Computed values

crystal	symmetry	case	theory	result
AgLa<sub>2</sub>O<sub>4</sub>	I4/mmm	-	DFT (r2SCAN)	G-modulus 55.4 GPa; tensile modulus 146 GPa; Poisson's ratio ν 0.31; density 7.00 g/cm3; bulk modulus B 125 GPa; universal elastic anisotropy index 1.8
In0.375Al0.625As0.375Sb0.625/GaSb on GaSb(001)	-	-	HSE06 with spin–orbit coupling	CBO (GaSb − In<sub>0.375</sub>Al<sub>0.625</sub>As<sub>0.375</sub>Sb<sub>0.625</sub>) -0.165 eV; VBO (In<sub>0.375</sub>Al<sub>0.625</sub>As<sub>0.375</sub>Sb<sub>0.625</sub> − GaSb) -0.438 eV; computed bandgap of In<sub>0.375</sub>Al<sub>0.625</sub>As<sub>0.375</sub>Sb<sub>0.625</sub> 1.192 eV; computed bandgap of GaSb 0.589 eV
Pnma LaScO3(100) on Fm-3m PbTe(110)	-	-	r²SCAN+rVV10	W<sub>sep</sub> 0.574 J m⁻²; shortest interatomic distance across the interface 2.35 Å; interface dipole -0.484 eV
Pd<sub>3</sub>Se	Cmcm	-	DFT (PBEsol)	volume 15.9 Å^3/atom
Cs2KZrOH5	I4mm	+1% uniaxial strain along [100]	DFT (PBEsol)	lowest zone-centre optic mode frequency (negative when imaginary) -109.9 1/cm; mean high-frequency relative permittivity 3.326; n<sub>∞</sub> (orientational average) 1.824
Ba<sub>8</sub>CuPt<sub>3</sub>	R-3m	-	r²SCAN+rVV10	volume 45.0 Å^3/atom
AlCrGe	Fdd2	-	DFT (r2SCAN)	lightness (L*) 75; CIELAB a* (+ red, − green) 1; CIE b* -4; C*<sub>ab</sub> 4
CrDyO<sub>4</sub>	I4<sub>1</sub>22	-	r²SCAN+U	average chromium spin moment with its induced spin polarisation included 1 μB